DFT results

According to r²SCAN+U, AlCrW$_{2}$O$_{8}$ (#13) (T = 300 K) has a cubic anharmonic force as a percentage of the harmonic force at classical thermal displacements of 14, a percent of heat-carrying phonon scattering due to four-phonon processes of 3 and a percentage of κ$_{lat}$ carried by phonon coherences of 4.

At the r2SCAN level, Na$_{2}$Ho$_{2}$B$_{2}$TeO$_{10}$ (#14) (T = 300 K) shows a cubic anharmonic force as a percentage of the harmonic force at classical thermal displacements of 14, a percent of heat-carrying phonon scattering due to four-phonon processes of 8 and a percentage of κ$_{lat}$ carried by phonon coherences of 10.

According to r²SCAN+U, UB4O8 (C2/c) (at 300 K) has a cubic anharmonic force as a percentage of the harmonic force at classical thermal displacements of 10, a percent of heat-carrying phonon scattering due to four-phonon processes of 3 and a percentage of κ$_{lat}$ carried by phonon coherences of 4.

According to r²SCAN+rVV10, SrSe$_{2}$ (#140) (T = 600 K) has a cubic anharmonic force as a percentage of the harmonic force at classical thermal displacements of 28, a percent of heat-carrying phonon scattering due to four-phonon processes of 15 and a percentage of κ$_{lat}$ carried by phonon coherences of 12.